{"compound": "orthorhombic Zn₅Te₄S", "space_group": "Imm2", "method": "r2SCAN+rVV10", "shear modulus [GPa]": 26.8, "elastic modulus (E) [GPa]": 69.4, "Poisson's ratio": 0.29, "density ρ [g/cm^3]": 5.52, "incompressibility K [GPa]": 56.1, "universal elastic anisotropy index": 0.76}
{"compound": "In2SeS2", "space_group": "Cc", "method": "r2SCAN", "shear modulus [GPa]": 14, "elastic modulus (E) [GPa]": 34}
{"compound": "cubic CaLaMg₄", "space_group": "F4̄3m", "method": "r2SCAN", "shear modulus [GPa]": 22.4, "elastic modulus (E) [GPa]": 55.3, "Poisson's ratio": 0.23, "density ρ [g/cm^3]": 2.70, "incompressibility K [GPa]": 34.5, "universal elastic anisotropy index": 0.38}
{"compound": "TiFe4Pd", "space_group": "F-43m", "method": "r2SCAN", "shear modulus [GPa]": 78.3, "elastic modulus (E) [GPa]": 202, "Poisson's ratio": 0.29, "density ρ [g/cm^3]": 7.95, "incompressibility K [GPa]": 159, "universal elastic anisotropy index": 0.12}
{"compound": "monoclinic V₃Si₂O₈", "space_group": "Pc", "method": "r2SCAN+U", "shear modulus [GPa]": 99, "elastic modulus (E) [GPa]": 252}
{"compound": "tetragonal LaCu₄Au₈", "space_group": "I4/mmm", "method": "r2SCAN", "shear modulus [GPa]": 30.2, "elastic modulus (E) [GPa]": 84.2, "Poisson's ratio": 0.39, "density ρ [g/cm^3]": 14.8, "incompressibility K [GPa]": 132, "universal elastic anisotropy index": 0.79}
{"compound": "cubic MnAuSb", "space_group": "F4̄3m", "method": "r2SCAN", "shear modulus [GPa]": 22.7, "elastic modulus (E) [GPa]": 62.7, "Poisson's ratio": 0.38, "density ρ [g/cm^3]": 9.40, "incompressibility K [GPa]": 87.4, "universal elastic anisotropy index": 1.2}
{"compound": "rhombohedral YRhAl₄Ge₂", "space_group": "R3̄m", "method": "r2SCAN", "shear modulus [GPa]": 54.7, "elastic modulus (E) [GPa]": 138, "Poisson's ratio": 0.26, "density ρ [g/cm^3]": 4.83, "incompressibility K [GPa]": 96.6, "universal elastic anisotropy index": 0.28}
{"compound": "Mg2VO3", "space_group": "Immm", "method": "r2SCAN+U", "shear modulus [GPa]": 126, "elastic modulus (E) [GPa]": 305}
{"compound": "TiV6W5", "space_group": "Immm", "method": "r2SCAN", "shear modulus [GPa]": 63}
{"compound": "tetragonal Ca₄Al₂N", "space_group": "I4₁/amd", "method": "r2SCAN", "shear modulus [GPa]": 38, "elastic modulus (E) [GPa]": 91}
{"compound": "hexagonal GaNb₄N₃", "space_group": "P6₃/mmc", "method": "r2SCAN", "shear modulus [GPa]": 117, "elastic modulus (E) [GPa]": 304}
{"compound": "tetragonal Y₂Pd₄Ga₃Ge", "space_group": "P4̄m2", "method": "r2SCAN", "shear modulus [GPa]": 30.9, "elastic modulus (E) [GPa]": 85.3, "Poisson's ratio": 0.38, "density ρ [g/cm^3]": 8.05, "incompressibility K [GPa]": 117, "universal elastic anisotropy index": 0.69}
{"compound": "monoclinic dialuminum tritelluride", "space_group": "Cc", "method": "r2SCAN+rVV10", "shear modulus [GPa]": 19.0, "elastic modulus (E) [GPa]": 46.9, "Poisson's ratio": 0.24, "density ρ [g/cm^3]": 4.55, "incompressibility K [GPa]": 29.3, "universal elastic anisotropy index": 0.31, "lab value": "Al2Te3 (defect wurtzite): density = 4.5 g/cm³"}
{"compound": "tetragonal Li₂HgSiSe₄", "space_group": "I4̄", "method": "r2SCAN+rVV10", "shear modulus [GPa]": 15, "elastic modulus (E) [GPa]": 39}
{"compound": "cubic Ti₂MoPt", "space_group": "Fm3̄m", "method": "r2SCAN", "shear modulus [GPa]": 96.1, "elastic modulus (E) [GPa]": 250, "Poisson's ratio": 0.30, "density ρ [g/cm^3]": 10.5, "incompressibility K [GPa]": 208, "universal elastic anisotropy index": 0.37}
{"compound": "monoclinic SnGeSi₈", "space_group": "Cm", "method": "r2SCAN", "shear modulus [GPa]": 61, "elastic modulus (E) [GPa]": 148}
{"compound": "cubic calcium scandium silicate", "space_group": "Ia3̄d", "method": "r2SCAN", "shear modulus [GPa]": 81.3, "elastic modulus (E) [GPa]": 205, "Poisson's ratio": 0.26, "density ρ [g/cm^3]": 3.52, "incompressibility K [GPa]": 144, "universal elastic anisotropy index": 0.11}
{"compound": "orthorhombic Mn₅Co₆Si", "space_group": "Immm", "method": "r2SCAN", "shear modulus [GPa]": 128, "elastic modulus (E) [GPa]": 321}
{"compound": "monoclinic Sc₂Ti₂O₇", "space_group": "C2/m", "method": "r2SCAN+rVV10", "shear modulus [GPa]": 51, "elastic modulus (E) [GPa]": 137}
{"compound": "monoclinic Ca₂Ru₃B₅", "space_group": "C2", "method": "r2SCAN", "shear modulus [GPa]": 63.8, "elastic modulus (E) [GPa]": 167, "Poisson's ratio": 0.31, "density ρ [g/cm^3]": 5.27, "incompressibility K [GPa]": 141, "universal elastic anisotropy index": 2.7}
{"compound": "monoclinic Ti₃Ni₂Ga₄", "space_group": "C2/m", "method": "r2SCAN", "shear modulus [GPa]": 80.4, "elastic modulus (E) [GPa]": 202, "Poisson's ratio": 0.26, "density ρ [g/cm^3]": 6.96, "incompressibility K [GPa]": 137, "universal elastic anisotropy index": 0.08}
{"compound": "orthorhombic PuOsB₂", "space_group": "Pnma", "method": "r2SCAN", "shear modulus [GPa]": 135, "elastic modulus (E) [GPa]": 336, "Poisson's ratio": 0.24, "density ρ [g/cm^3]": 15.1, "incompressibility K [GPa]": 218, "universal elastic anisotropy index": 0.12}
{"compound": "orthorhombic BaMg₅In₂", "space_group": "Immm", "method": "r2SCAN", "shear modulus [GPa]": 23.8, "elastic modulus (E) [GPa]": 58.5, "Poisson's ratio": 0.23, "density ρ [g/cm^3]": 3.65, "incompressibility K [GPa]": 36.0, "universal elastic anisotropy index": 0.66}